First-principles data

r²SCAN+SOC gives Rh₃ScC (space group Pm3̄m, No. 221) (remark: The undoped crystal's own electrons and holes change the coefficient by 10 μV/K or more up to 10²⁰ per cm³ at 300 K, up to 10²¹ at 600 K and up to 10²¹ at 900 K, and the second set's often at heavier doping and lower temperature too. Those values hang on the overlap, and on giving electrons and holes the same relaxation time. r2SCAN can close a real gap. HSE06 gives these bands no gap) a Seebeck coefficient α at 300 K without doping of 2 uV/K, a Seebeck coefficient α at 600 K without doping of 33 uV/K and a Seebeck coefficient α at 900 K without doping of 37 uV/K.
r²SCAN+rVV10 predicts that U₃CeK₃S₈ (space group R3̄m, No. 166) has a V/N of 28.5 A^3/atom.
r²SCAN gives BiLi₂Rb₄Sb (space group Amm2, No. 38) (-1.5% uniaxial strain along [001]) a min. optical phonon freq. at Γ (imag. as negative) of 41.82 1/cm.
HSE06 gives an aluminum monovacancy (VAl) in AlGaAg₂O₄ (space group P3̄m1, No. 164) a (-2/-3) defect level above the top of the valence band of 1.34 eV and a (-2/-3) defect level below the bottom of the conduction band of 1.08 eV.
r²SCAN+rVV10 gives Sn₃Sb₈ (space group R3̄m, No. 166) an unscreened Drude plasma energy of 3.06 eV, a lowest bare plasma energy over all polarisations of 2.46 eV, an energy of the lowest-lying plasmon of 14.97 eV, a Q_LSP (−ε′/ε″) at 633 nm of 1.2, a solar-weighted absorptance of an optically thick sample of 18 % and a luminous transmittance of a 10 nm thick film of 12 %.
r²SCAN+U+rVV10 gives CrCoCsCl₆ (space group C2, No. 5) an electron effective mass for density of states calculations of 13 mₑ, an electron effective density of states (Nc) at 300 K of 1.2e+21 per cm³, a separation between the lowest conduction band and the next one of the same spin of 0.00 eV, a ΔE from CBM to opposite-spin CBM of 1.22 eV, a hole eff. mass of 9.4 mₑ and a valence band DOS mass of 8.5 mₑ.
rev-vdW-DF2 gives Bi₂OS₂ (space group P4/nmm, No. 129) a sliding energy barrier of 15.99 meV/Å² and an interlayer slip barrier (harder-to-shear interface if there are two) of 15.99 meV/Å².
r²SCAN predicts that rubidium difluoroiodate (space group Pca2₁, No. 29) has an average self-force constant of Rb of 34 N/m, an average self-force constant of I of 644 N/m, an average self-force constant of O of 234 N/m and an average self-force constant of F of 85 N/m.
r²SCAN+rVV10 gives C₄H₁₀N₄S₂ (space group P2₁/c, No. 14) a nearest-neighbour H–N distance of 1.03 Å, a nearest-neighbour C–H distance of 1.09 Å, a nearest-neighbour C–N distance of 1.18 Å and a nearest-neighbour C–S distance of 1.62 Å.
r²SCAN gives In₂Ni₃Se₂ shandite a V/N of 17.1 A^3/atom.
r²SCAN+U predicts that AlCuBa₂F₉ (space group P2₁, No. 4) has a magnetisation μ0M of 0.064 T.
r²SCAN gives CoHf₆Ge₂ (space group P6̄2m, No. 189) a magnitude of CQ(Ge) of 26.8 MHz and a highest pure quadrupole resonance frequency of germanium of 4.46 MHz.